Simulation summary

When BaAuGa in P-6m2 is calculated with r2SCAN meta-GGA, the imaginary dielectric function ε2 (interband only) at 0.5 eV is 32, the imaginary dielectric function ε2 (interband only) at 0.75 eV is 40, the imaginary dielectric function ε2 (interband only) at 1 eV is 30, the imaginary dielectric function ε2 (interband only) at 1.25 eV is 27, the imaginary dielectric function ε2 (interband only) at 1.5 eV is 23 and the imaginary dielectric function ε2 (interband only) at 2 eV is 11.
When Sr₄Ca₈Mg in C2/m is calculated with r2SCAN meta-GGA, the mean net atomic charge of Sr from Bader analysis is 0.90 e, the mean net atomic charge of Ca from Bader analysis is -0.13 e and the mean net atomic charge of Mg from Bader analysis is -2.55 e.
We ran DFT (PBEsol) on CsAcSe₂ in P6₃/mmc and found that its Hill-averaged shear modulus GH is 16.88 GPa, its Hill-averaged Young's modulus is 43.02 GPa, its elastic constant C11 is 56.36 GPa, its elastic constant C12 is 22.01 GPa and its elastic constant C13 is 19.80 GPa.
We ran r2SCAN+rVV10 on the (10-10) surface of Ba3N in P63/mcm (ending in Ba over BaN) and found that its azimuthally averaged tensile surface stress is 0.2 N/m.
When BaZnIn in C2/m is calculated with r2SCAN meta-GGA, the volume is 29 Å^3/atom.
We ran r2SCAN meta-GGA on SrSiP₂ in I-42d and found that its mean net atomic charge of Sr from Bader analysis is 1.47 e, its mean net atomic charge of Si from Bader analysis is 2.05 e and its mean net atomic charge of P from Bader analysis is -1.76 e.
We ran HSE06+SOC on electrons in Ta2O5 in Pmma and found that its maximum power factor per unit relaxation time (PF/τ) for Seebeck magnitudes ≥ 100 μV/K at 300 K is 5.4 ×10¹⁰ W/(m K² s) and its maximum power factor per unit relaxation time (PF/τ) for Seebeck magnitudes ≥ 100 μV/K at 600 K is 18 ×10¹⁰ W/(m K² s).
We ran HSE06 hybrid DFT on a Fe dopant on an Al site in a-Hf₁₂.₅Al₂₅O₆₂.₅ (site-averaged) (remark: this method missed its lab check; a learned potential made the glass) and found that its E_vert(+1→0) referenced to the valence band maximum is 2.51 eV, its EC − Et, vertical transition +1 → 0 is 3.23 eV, its E_vert(0→-1) referenced to the valence band maximum is 4.80 eV, its EC − Et, vertical transition 0 → -1 is 0.93 eV, its E_vert(-1→0) referenced to the valence band maximum is 2.26 eV and its EC − Et, vertical transition -1 → 0 is 3.47 eV.